DFT results

Compound & Space group & Method & Result \\
\hline
Pb$_2$(CO$_3$)I$_2$ & #14 & r2SCAN+rVV10 & change of the mean refractive index with pressure 36.02 10⁻³ per GPa; largest stress-optic coefficient 29.5 per TPa; largest acousto-optic figure of merit for longitudinal sound 117 10⁻¹⁵ s³/kg; largest Brillouin figure n⁷p²/ρv 924.5 10⁻⁹ m² s/kg \\
CaPb$_2$TeO$_6$ & #14 & r2SCAN+rVV10 & change of the mean refractive index with pressure 4.93 10⁻³ per GPa; largest stress-optic coefficient 15.24 per TPa; largest acousto-optic figure of merit for longitudinal sound 13.6 10⁻¹⁵ s³/kg; largest Brillouin figure n⁷p²/ρv 141.6 10⁻⁹ m² s/kg \\
Ag$_2$CuTaS$_4$ & #111 & DFT (r2SCAN) & change of the mean refractive index with pressure 36.06 10⁻³ per GPa; largest stress-optic coefficient 81.2 per TPa; largest acousto-optic figure of merit for longitudinal sound 82.49 10⁻¹⁵ s³/kg \\
BaZnPF & #129 & DFT (r2SCAN) & change of the mean refractive index with pressure 1.87 10⁻³ per GPa; largest stress-optic coefficient 21.56 per TPa; largest acousto-optic figure of merit for longitudinal sound 12.8 10⁻¹⁵ s³/kg \\